crystal	symmetry	functional	result
La$_2$Pd$_3$CuGe$_4$	P$\bar{4}$m2, no. 115	r2SCAN	unscreened Drude plasma frequency ħω_p 4.82 eV; lowest bare plasma energy over all polarisations 3.66 eV; first (lowest) plasmon energy 13.33 eV; plasmonic figure of merit −ε′/ε″ at 633 nm 0.18; solar absorptance at zero transmittance 41 %; visible light transmittance of a 10 nm film 36 %
TaAgAl	P2$_1$/m, no. 11	r2SCAN	unscreened Drude plasma frequency ħω_p 4.38 eV; lowest bare plasma energy over all polarisations 3.85 eV; first (lowest) plasmon energy 15.85 eV; solar absorptance at zero transmittance 46 %; visible light transmittance of a 10 nm film 19 %; width of the photon-energy range with hyperbolic dispersion 0.00 eV
Ca$_2$Cu$_2$Sn	C2/c, no. 15	r2SCAN	unscreened Drude plasma frequency ħω_p 2.37 eV; lowest bare plasma energy over all polarisations 1.78 eV; first (lowest) plasmon energy 11.77 eV; plasmonic figure of merit −ε′/ε″ at 633 nm 0.37; solar absorptance at zero transmittance 40 %; visible light transmittance of a 10 nm film 30 %
Mo4ZnAlC2	P-6m2	r2SCAN	unscreened Drude plasma frequency ħω_p 4.63 eV; lowest bare plasma energy over all polarisations 2.40 eV; first (lowest) plasmon energy 20.37 eV; solar absorptance at zero transmittance 45 %; visible light transmittance of a 10 nm film 29 %; width of the photon-energy range with hyperbolic dispersion 0.00 eV
Ca$_2$NiGa$_3$	P6$_3$/mmc, no. 194	r2SCAN	unscreened Drude plasma frequency ħω_p 3.85 eV; lowest bare plasma energy over all polarisations 3.17 eV; first (lowest) plasmon energy 13.48 eV; plasmonic figure of merit −ε′/ε″ at 633 nm 0.27; solar absorptance at zero transmittance 40 %; visible light transmittance of a 10 nm film 27 %
Ti$_2$RuIr	P4/mmm, no. 123	r2SCAN	unscreened Drude plasma frequency ħω_p 4.98 eV; lowest bare plasma energy over all polarisations 4.35 eV; first (lowest) plasmon energy 11.32 eV; solar absorptance at zero transmittance 44 %; visible light transmittance of a 10 nm film 14 %; width of the photon-energy range with hyperbolic dispersion 0.00 eV
YSc	Pmma, no. 51	r2SCAN	unscreened Drude plasma frequency ħω_p 2.73 eV; lowest bare plasma energy over all polarisations 2.14 eV; first (lowest) plasmon energy 12.12 eV; plasmonic figure of merit −ε′/ε″ at 633 nm 0.00; solar absorptance at zero transmittance 45 %; visible light transmittance of a 10 nm film 25 %
CaPt$_2$O$_4$	P4$_2$/mmc, no. 131	r2SCAN	unscreened Drude plasma frequency ħω_p 2.99 eV; lowest bare plasma energy over all polarisations 2.40 eV; first (lowest) plasmon energy 2.56 eV; width of the transparent region above the plasmon frequency 0.05 eV; plasmonic figure of merit −ε′/ε″ at 633 nm 0.54; solar absorptance at zero transmittance 45 %
Ba2AgGa7	P-4m2	r2SCAN	unscreened Drude plasma frequency ħω_p 4.16 eV; lowest bare plasma energy over all polarisations 2.89 eV; first (lowest) plasmon energy 11.74 eV; plasmonic figure of merit −ε′/ε″ at 633 nm 0.02; solar absorptance at zero transmittance 39 %; visible light transmittance of a 10 nm film 20 %
Ca$_2$Pt$_2$Sb	C2/c, no. 15	r2SCAN	unscreened Drude plasma frequency ħω_p 3.06 eV; lowest bare plasma energy over all polarisations 1.91 eV; first (lowest) plasmon energy 11.95 eV; solar absorptance at zero transmittance 51 %; visible light transmittance of a 10 nm film 31 %; width of the photon-energy range with hyperbolic dispersion 0.09 eV
Ni6GeSi	P4/mmm	r2SCAN	unscreened Drude plasma frequency ħω_p 1.96 eV; first (lowest) plasmon energy 19.38 eV; plasmonic figure of merit −ε′/ε″ at 633 nm 0.48; solar absorptance at zero transmittance 33 %; visible light transmittance of a 10 nm film 18 %; width of the photon-energy range with hyperbolic dispersion 0.00 eV
MgFeRh$_4$Ga$_2$	P4/mmm, no. 123	r2SCAN	unscreened Drude plasma frequency ħω_p 4.12 eV; lowest bare plasma energy over all polarisations 3.63 eV; first (lowest) plasmon energy 18.84 eV; solar absorptance at zero transmittance 45 %; visible light transmittance of a 10 nm film 19 %; width of the photon-energy range with hyperbolic dispersion 0.00 eV
Ca$_2$MgPd$_3$Ge$_4$	P$\bar{4}$m2, no. 115	r2SCAN	unscreened Drude plasma frequency ħω_p 5.20 eV; lowest bare plasma energy over all polarisations 4.26 eV; first (lowest) plasmon energy 13.64 eV; plasmonic figure of merit −ε′/ε″ at 633 nm 1.3; solar absorptance at zero transmittance 33 %; visible light transmittance of a 10 nm film 49 %
tricopper silicide	P6$_3$/mmc, no. 194	r2SCAN	unscreened Drude plasma frequency ħω_p 7.40 eV; lowest bare plasma energy over all polarisations 7.20 eV; solar absorptance at zero transmittance 31 %; visible light transmittance of a 10 nm film 27 %; mean imaginary dielectric constant ε₂ due to interband transitions at wavelengths of 800 to 2500 nm 17
Rh$_2$NiSi	Fm$\bar{3}$m, no. 225	r2SCAN	unscreened Drude plasma frequency ħω_p 1.91 eV; first (lowest) plasmon energy 19.19 eV; solar absorptance at zero transmittance 42 %; visible light transmittance of a 10 nm film 19 %; mean imaginary dielectric constant ε₂ due to interband transitions at wavelengths of 800 to 2500 nm 38
TaNb$_{14}$Ir	Cmmm, no. 65	r2SCAN	unscreened Drude plasma frequency ħω_p 6.04 eV; lowest bare plasma energy over all polarisations 5.20 eV; first (lowest) plasmon energy 11.19 eV; plasmonic figure of merit −ε′/ε″ at 633 nm 0.31; solar absorptance at zero transmittance 31 %; visible light transmittance of a 10 nm film 19 %
Hf$_2$Ni$_2$Sn	P4/mbm, no. 127	r2SCAN	unscreened Drude plasma frequency ħω_p 3.91 eV; lowest bare plasma energy over all polarisations 2.43 eV; first (lowest) plasmon energy 16.76 eV; solar absorptance at zero transmittance 42 %; visible light transmittance of a 10 nm film 19 %; width of the photon-energy range with hyperbolic dispersion 0.19 eV
CaZn$_8$	I4/mmm, no. 139	r2SCAN	unscreened Drude plasma frequency ħω_p 6.63 eV; lowest bare plasma energy over all polarisations 6.04 eV; first (lowest) plasmon energy 12.46 eV; plasmonic figure of merit −ε′/ε″ at 633 nm 1.5; solar absorptance at zero transmittance 18 %; visible light transmittance of a 10 nm film 18 %
NiPd$_2$Pt	C2/m, no. 12	r2SCAN	unscreened Drude plasma frequency ħω_p 5.57 eV; lowest bare plasma energy over all polarisations 4.70 eV; first (lowest) plasmon energy 23.32 eV; plasmonic figure of merit −ε′/ε″ at 633 nm 0.71; solar absorptance at zero transmittance 27 %; visible light transmittance of a 10 nm film 20 %
Ba2Ni2Zn	Immm	r2SCAN	unscreened Drude plasma frequency ħω_p 3.50 eV; lowest bare plasma energy over all polarisations 2.22 eV; first (lowest) plasmon energy 8.56 eV; plasmonic figure of merit −ε′/ε″ at 633 nm 0.18; solar absorptance at zero transmittance 46 %; visible light transmittance of a 10 nm film 33 %
DyWC$_2$	Pnma, no. 62	r2SCAN	unscreened Drude plasma frequency ħω_p 3.26 eV; lowest bare plasma energy over all polarisations 2.49 eV; first (lowest) plasmon energy 17.16 eV; solar absorptance at zero transmittance 50 %; visible light transmittance of a 10 nm film 27 %; width of the photon-energy range with hyperbolic dispersion 0.00 eV
VMn$_2$Fe	F$\bar{4}$3m, no. 216	r2SCAN	unscreened Drude plasma frequency ħω_p 5.11 eV; first (lowest) plasmon energy 8.82 eV; solar absorptance at zero transmittance 45 %; visible light transmittance of a 10 nm film 23 %; mean imaginary dielectric constant ε₂ due to interband transitions at wavelengths of 800 to 2500 nm 16
Ti$_2$RhIr	Cmcm, no. 63	r2SCAN	unscreened Drude plasma frequency ħω_p 2.40 eV; lowest bare plasma energy over all polarisations 1.34 eV; first (lowest) plasmon energy 12.34 eV; solar absorptance at zero transmittance 44 %; visible light transmittance of a 10 nm film 19 %; width of the photon-energy range with hyperbolic dispersion 0.00 eV
UNi$_4$Sn	F$\bar{4}$3m, no. 216	r2SCAN	unscreened Drude plasma frequency ħω_p 1.74 eV; first (lowest) plasmon energy 15.43 eV; solar absorptance at zero transmittance 44 %; visible light transmittance of a 10 nm film 17 %; mean imaginary dielectric constant ε₂ due to interband transitions at wavelengths of 800 to 2500 nm 40
PaSi$_2$	P6/mmm, no. 191	r2SCAN	unscreened Drude plasma frequency ħω_p 4.78 eV; lowest bare plasma energy over all polarisations 3.65 eV; first (lowest) plasmon energy 16.68 eV; plasmonic figure of merit −ε′/ε″ at 633 nm 0.17; solar absorptance at zero transmittance 40 %; visible light transmittance of a 10 nm film 30 %
AgGaSn$_2$	P4/mmm, no. 123	r2SCAN	unscreened Drude plasma frequency ħω_p 8.49 eV; lowest bare plasma energy over all polarisations 6.63 eV; first (lowest) plasmon energy 12.89 eV; plasmonic figure of merit −ε′/ε″ at 633 nm 0.92; solar absorptance at zero transmittance 17 %; visible light transmittance of a 10 nm film 11 %
Ca4AlSn3	I4/mcm	r2SCAN	unscreened Drude plasma frequency ħω_p 2.38 eV; lowest bare plasma energy over all polarisations 1.18 eV; first (lowest) plasmon energy 12.21 eV; solar absorptance at zero transmittance 50 %; visible light transmittance of a 10 nm film 21 %; width of the photon-energy range with hyperbolic dispersion 0.33 eV
Nd$_2$Ni$_2$Al	Immm, no. 71	r2SCAN	unscreened Drude plasma frequency ħω_p 3.70 eV; lowest bare plasma energy over all polarisations 3.35 eV; first (lowest) plasmon energy 13.08 eV; plasmonic figure of merit −ε′/ε″ at 633 nm 0.10; solar absorptance at zero transmittance 39 %; visible light transmittance of a 10 nm film 21 %
Y$_6$Ir$_5$Au	Immm, no. 71	r2SCAN	unscreened Drude plasma frequency ħω_p 4.87 eV; lowest bare plasma energy over all polarisations 3.72 eV; first (lowest) plasmon energy 11.25 eV; plasmonic figure of merit −ε′/ε″ at 633 nm 0.78; solar absorptance at zero transmittance 37 %; visible light transmittance of a 10 nm film 46 %
YMg$_3$Pd	P2$_1$/m, no. 11	r2SCAN	unscreened Drude plasma frequency ħω_p 3.83 eV; lowest bare plasma energy over all polarisations 3.56 eV; first (lowest) plasmon energy 10.42 eV; plasmonic figure of merit −ε′/ε″ at 633 nm 0.59; solar absorptance at zero transmittance 31 %; visible light transmittance of a 10 nm film 28 %
SrCu$_6$Ge$_2$	P4/mmm, no. 123	r2SCAN	unscreened Drude plasma frequency ħω_p 5.48 eV; lowest bare plasma energy over all polarisations 5.04 eV; first (lowest) plasmon energy 14.02 eV; plasmonic figure of merit −ε′/ε″ at 633 nm 0.54; solar absorptance at zero transmittance 35 %; visible light transmittance of a 10 nm film 28 %
Y$_2$MnRu$_3$	P6$_3$/mmc, no. 194	r2SCAN	unscreened Drude plasma frequency ħω_p 3.45 eV; lowest bare plasma energy over all polarisations 2.26 eV; first (lowest) plasmon energy 9.45 eV; plasmonic figure of merit −ε′/ε″ at 633 nm 0.05; solar absorptance at zero transmittance 36 %; visible light transmittance of a 10 nm film 18 %